Simulation summary

| Formula | Symmetry | Theory | Result |
|---|---|---|---|
| NaAuO2 | C2/m | DFT (PBE) | unit-cell volume 113.5 Å³; number of formula units Z 2; volume per atom 14.18 Å³ |
| EuZn2P2 | P-3m1 | r2SCANh | unit-cell volume (Z = 1) 99.70 Å³; volume per atom 19.94 Å³ |
| Pb3Se2SnTe2 | Fmm2 | PET-OMat-S (machine-learned potential) | unit-cell volume 1057 Å³; number of formula units Z 4 |
| sodium nickel iron oxide (Na2NiFeO4) | P-1 | DFT (r2SCAN) | unit-cell volume (Z = 1) 81.36 Å³ |
| hexagonal Li3Sb | P63/mmc | PBE+D3(BJ) | unit-cell volume (Z = 2) 146.7 Å³ |
| Ga2PAs | P3m1 | MS2 | unit-cell volume 87.26 Å³; number of formula units Z 1; volume per atom 21.82 Å³ |
| Br | Cmce | rev-vdW-DF2 | unit-cell volume (8 atoms) 241.3 Å³ |
| lithium aluminum bromide (LiAlBr4) | Cmmm | DFT-LDA | unit-cell volume (12 atoms) 281.4 Å³ |
| Mo4InB2P | P-6m2 | r2SCAN+D3(BJ)+SOC | unit-cell volume (8 atoms) 109.9 Å³; volume per atom 13.74 Å³ |
| MgHfO3 | R-3 | DFT (r2SCAN) | unit-cell volume (hexagonal axes, Z = 6) 343.8 Å³ |
| Tl3CmBr6 | P21/c | r2SCAN+rVV10 | unit-cell volume (20 atoms) 701.8 Å³ |
| Ca-Pd-Au-In compound Ca2PdAu3In2 | P3m1 | MACE-MPA-0 (machine-learned potential) | unit-cell volume 180.4 Å³; number of formula units Z 1 |
| magnesium cadmium oxide (MgCd2O3) | P3m1 | DFT (r2SCAN) | unit-cell volume 177.8 Å³; number of atoms in the cell 12; volume per atom 14.82 Å³ |
| magnesium boride (MgB2) | Cmmm | PET-OMat-S (machine-learned potential) | unit-cell volume 57.71 Å³; number of formula units Z 2 |
| Ir-Co-Ag compound Ir2Co3Ag | P3m1 | optB88-vdW | unit-cell volume 80.77 Å³; number of formula units Z 1; volume per atom 13.46 Å³ |
| Th-Sc compound Th3Sc | Pm-3m | DFT-LDA | unit-cell volume (Z = 1) 113.4 Å³ |